Calculated properties

Ca1 Mg4 Sn2 Sr1 Zn2 (Amm2) was studied in r²SCAN, where its cell volume equals 501.9 Å³ and its number of formula units Z equals 2. ZrTi2N3 (Immm) was studied in GGA-PBE, where its cell volume (Z = 2) equals 126.3 Å³ and its volume per atom equals 10.52 Å³. C2 Cd1 Fe1 O6 (P-1) was studied in r2SCAN+U, where its cell volume (10 atoms) equals 106.1 Å³. Within r²SCAN, Co3 Ir2 Pt2 (C2/m) is found to have a cell volume of 186.8 Å³ and a number of atoms in the cell of 14. Al1 Cu1 Ir1 Ti1 (F-43m) was studied in BLYP, where its cell volume equals 236.7 Å³ and its number of formula units Z equals 4. beta-MnO2 (P42/mnm) was studied in HSE06, where its cell volume equals 54.54 Å³ and its number of atoms in the cell equals 6. Within MACE-MPA-0+D3(BJ) (machine-learned potential), dicesium trisulfide (Cmc2_1) is found to have a cell volume (Z = 4) of 686.9 Å³. Within HISS, Al1 In4 P4 Sb1 (P1) is found to have a cell volume of 256.8 Å³ and a number of atoms in the cell of 10. HoMnSn2 (Pbam) was studied in r²SCAN, where its cell volume equals 1094 Å³ and its number of formula units Z equals 12. Within r²SCAN, Ba(OH)2·H2O (Cm) is found to have a cell volume (16 atoms) of 163.5 Å³. Within r2SCAN+rVV10, Au4 Cs1 (P6_3/mmc) is found to have a cell volume (10 atoms) of 329.6 Å³ and a volume per atom of 32.96 Å³. B2 Re1 S4 (P-1) was studied in r2SCAN+rVV10, where its cell volume (28 atoms) equals 448.8 Å³. lanthanum oxyselenide (P-3m1) was studied in PET-OMat-S (machine-learned potential), where its cell volume equals 104.6 Å³ and its number of atoms in the cell equals 5. galena (lead sulfide) (Fm-3m) was studied in SevenNet-0 (machine-learned potential), where its cell volume equals 217.1 Å³ and its number of formula units Z equals 4. Sn3 Te10 V2 (C2/m) was studied in MACE-MPA-0 (machine-learned potential), where its cell volume (Z = 2) equals 890.2 Å³ and its volume per atom equals 29.68 Å³. Within SevenNet-l3i5+D3(BJ) (machine-learned potential), Al4 Ga1 In1 P6 (P3m1) is found to have a cell volume of 251.1 Å³ and a number of formula units Z of 1.